Compound  Space group  Theory  ρ_calc [g/cm3]  Average nearest-neighbor distance [angstrom]  Unit-cell edge length a [angstrom]  Lattice parameter c [angstrom]  Average distance from the Ta site to its 6 nearest neighbors [angstrom]
TaVN2  P-6m2  DFT-PBEsol  11.41  2.101  2.864  5.323  2.168